- CaAgF5 [P-1]: r²SCAN EFG tensor eigenvalue Vzz for Ca 1.89 ×10²¹ V/m², EFG asymmetry parameter η at the Ca site 0.57, abs(CQ) for Ca 1.87 MHz, max. NQR freq. (Ca) 0.386 MHz
- Al11O15N [P1, No. 1], C_N: r2SCAN with HSE06 band edges (+3/+2) triple donor level below the conduction band 5.88 eV, (+2/+1) double donor level above the valence band 1.40 eV, (+2/+1) double donor level below the conduction band 4.55 eV, (+1/0) donor level above the valence band 1.61 eV, donor ionization energy (+1/0) 4.34 eV
- Li4RhH4 [I4/m, No. 87]: r²SCAN formation energy per atom -0.46 eV atom⁻¹
- Nb2Sn3Se10 [C2/m, No. 12]: rev-vdW-DF2 atomic volume 25.4 Å3/atom
- LaMnO3 [P63/mmc, No. 194]: r2SCAN+U shortest Mn–O distance 1.85 Å, shortest La–O distance 2.42 Å
- ordered GaSi0.5Ge0.5Te [Cm, No. 8]: vdW-DF formation energy referenced to the R-3m phases of GaGeTe and GaSiTe 7.268 meV/atom
- Cs3UBr2Cl6 [C2/m, No. 12]: r2SCAN+U energy above hull (E_hull) 74 meV/atom, crystal density 3.43 g/cm^3
- Y2Si3 [Imm2, No. 44]: r²SCAN 450 nm reflectance 46 %, 550 nm reflectance 48 %, 633 nm reflectance 50 %, 650 nm reflectance 50 %
- Ca5Ga3 [Fmmm, No. 69], Ca_Ga^0 (site 2 of 3), 32-site supercell: r2SCAN+SOC (remark: doubtful: the average over energy may be far from the value at the Fermi level itself, and can even change the other way) D(E) averaged from about 0.4 eV below to about 0.4 eV above EF 0.722 states/eV per atom
- CaNi2As2 [I4/mmm, No. 139], H_i: r²SCAN E_bind (single H interstitial) -0.73 eV, volume change on inserting one H atom 4.2 Å3, change in total magnetization of the cell upon insertion of one H atom 0.00 Bohr magnetons
- ferroelectric LiNbO3 [R3c, No. 161], As_Nb: r2SCAN with HSE06 band edges zero-phonon line energy E_ZPL for capture of a hole by the defect with charge -2 3.39 eV, lattice relaxation energy for hole capture by the -2 charge state 0.92 eV, mean energy of the phonons coupled to hole capture by a centre of charge -2 79 meV, HR factor S, lower limit (h⁺ capture, charge state -2) 11.7, ΔEb (classical, nonradiative hole capture, q = -2) 1.67 eV, peak emission energy Eem for hole capture at charge -2 (if radiative) 2.47 eV
- ScIn2NpO8 [Cmmm, No. 65]: r2SCAN shifted to the HSE06 gap refractive index n (λ → ∞) 2.19, optical permittivity ε_opt 4.78, index of refraction n for 589 nm light 2.30, birefringence Δn at long wavelengths 0.173, birefringence (λ = 589 nm) 0.184, lowest photon energy with direct absorption coefficient α_dir ≥ 1 μm⁻¹ 2.52 eV
- YSn2Bi [P4/mmm]: r2SCAN+rVV10 abs(CQ) for Bi 821 MHz, max. NQR freq. (Bi) 137 MHz
- (NH4)2Zn2P6O18·8H2O [P-1]: r2SCAN+rVV10 elastic tensor component C44 21.6 GPa, elastic tensor component C55 15.3 GPa, elastic tensor component C66 15.5 GPa, elastic tensor component C14 0.6 GPa, elastic tensor component C15 1.5 GPa, elastic tensor component C16 10.1 GPa
- K3Ac2BiO6 [C2/m, No. 12]: r²SCAN per-atom electron population of the occupied Ac(6d) states 1.1, normalized first moment of the occupied Ac 6d projected density of states about the VBM -2.02 eV, per-atom electron population of the occupied Ac(5f) states 0.5, normalized first moment of the occupied Ac 5f projected density of states about the VBM -1.53 eV, per-atom electron population of the occupied O(2p) states 4.9, normalized first moment of the occupied O 2p projected density of states about the VBM -1.48 eV
- Pt2CdZn [P4/mmm, No. 123]: r2SCAN with the coupling to phonons Sommerfeld constant γ from r2SCAN 2.49 mJ/(mol K²)
- Lu3HfPd4 [Cm, No. 8], uniaxial strain ε = +0.8% along [001]: PET-OMat-S (machine-learned potential) minimum optical phonon frequency ω_min at the Γ point (imaginary modes negative) 48.64 cm⁻¹
- Co4Ti3Al [Im-3m, No. 229], in the unit cell of Co4Ti3Fe: optB88-vdW D(E) averaged from about 0.2 eV below to about 0.2 eV above EF 0.925 states/eV per atom, spin polarization around the Fermi energy 20.22 %, largest atomic spin magnetic moment 0.498 Bohr magnetons
- Sr3NiO [Pm-3m, No. 221]: r²SCAN bulk elastic modulus 45 GPa
- MgSc5N6(110) slab [C2/m, No. 12], terminated by half a plane of Sc over N, Sc, N and Sc: r²SCAN work function 3.52 eV
- Bi4MgTe7 [P-3m1]: r2SCAN+rVV10 energy above hull (E_hull) 4 meV/atom, atomization energy per atom 2.85 eV atom⁻¹, crystal density 7.22 g/cm^3, SOC-corrected formation energy -0.323 eV atom⁻¹
- Sc6FeSb2(10-10) slab [P-62m, No. 189], terminated by Sc over Sb: r²SCAN directionally averaged tensile surface stress -0.1 N/m
- La5Sn2N2 [P4/mmm, No. 123]: r2SCAN+rVV10 C_abs/V of a small sphere in water (400–700 nm) 13 μm²/μm³, C_abs/V of a small sphere in water (700–1350 nm) 5.0 μm²/μm³
- La3RuI3 [P21/m], electrons: HSE06 + SOC maximum power factor divided by relaxation time at 300 K 27 ×10¹⁰ W/(m K² s), maximum power factor divided by relaxation time at 600 K 28 ×10¹⁰ W/(m K² s), maximum power factor divided by relaxation time at 900 K 17 ×10¹⁰ W/(m K² s)